Computed values

compound; symmetry; functional; remark; result
lead magnesium zinc telluride PbMgZn₂Te₄; R3m, No. 160; r2SCAN meta-GGA; -; net moment 0.00 μB per formula unit
tantalum palladium selenide Ta₂Pd₃Se₈; Pbam, No. 55; r2SCAN+rVV10; -; net magnetic moment 0.00 μB/formula unit
TaRhSi; Pnma; r2SCAN meta-GGA; -; total magnetic moment per formula unit 0.00 μB
europium nickel silicide EuNi₂Si₂; I4/mmm, No. 139; DFT (PBE); -; net moment 0.00 μB per formula unit
CuZr4Sn3Te4; P-42m; DFT (PBEsol); -; total spin moment per formula unit 0.00 μB
rubidium potassium rhodium chloride Rb₂KRhCl₆; P3̄m1, No. 164; HSEsol; -; magnetic moment per formula unit 0.00 μB
KCoRhCl6; C2; r2SCAN+U+rVV10; -; net moment 3.00 μB per formula unit
Ca₃O₅H₄; R3̄m, No. 166; vdW-DF-cx; -; magnetic moment 0.00 μB per formula unit
titanium ruthenium boride TiRu₃B₂; Pm, No. 6; r2SCAN meta-GGA; -; total spin moment 0.38 μB/formula unit
magnesium thorium sulfide MgThS₃; Cmcm, No. 63; DFT (PBEsol); -; net moment 0.00 μB per formula unit
WVSe₂Te₂; P6̄m2, No. 187; r2SCAN+rVV10; another spin order may be lower; total spin moment 1.00 μB per formula unit
iron gallium boride Fe₂GaB₂; Cmmm, No. 65; r2SCAN+rVV10; -; net moment 3.03 μB per formula unit
mercury cadmium selenide HgCd₂Se₃; Imm2, No. 44; r2SCAN+rVV10; -; total magnetic moment 0.00 μB per formula unit
hexagonal FeInO₃; P6₃/mmc, No. 194; r2SCAN+SOC; not the ground state; total magnetic moment 4.99 μB/formula unit
copper oxide Cu₅O₄; P4/mbm, No. 127; r2SCAN+U; -; net moment 0.00 μB/formula unit
sodium gold phosphide Na₂AuP; Cmcm, No. 63; r2SCAN meta-GGA; -; net magnetic moment 0.00 μB per formula unit
scandium cobalt germanide ScCo₆Ge₄; P6̄m2, No. 187; r2SCAN meta-GGA; -; total spin moment per formula unit 0.00 μB
thallium silver telluride TlAg₃Te₂; P1̄, No. 2; r2SCAN+rVV10; -; total spin moment 0.00 μB/formula unit
uranium titanium bismuth antimonide U₃TiBi₃Sb₂; P6₃/mcm, No. 193; r2SCAN meta-GGA; -; magnetic moment 2.87 μB per formula unit
thallium tungsten oxide Tl₂WO₆; Pbcn, No. 60; HSE06 hybrid DFT; -; magnetic moment per formula unit 0.00 μB
intermetallic Sc₃Ni₈Ir; R3m, No. 160; r2SCAN meta-GGA; -; magnetic moment 2.63 μB/formula unit
L-Mg₂NF; -; r2SCAN+rVV10; -; total spin moment 0.00 μB/formula unit
actinium cobalt oxide AcCoO₃; Imma, No. 74; r2SCAN+U; -; magnetic moment 2.0 μB/formula unit
Ti₂SiO₆; P1̄, No. 2; r2SCAN meta-GGA; -; magnetic moment 0.00 μB/formula unit